| Crystal | Symmetry | System | Functional | Result |
|---|---|---|---|---|
| Ca4AuCu intermetallic | I422 | (001) plane strained biaxially by +2% | PBEsol | lowest optical phonon at the zone centre (negative if imaginary) -50.26 cm⁻¹ |
| CuCo3Ni2 intermetallic | Amm2 | - | HSE06 | computed band gap 0.0 eV |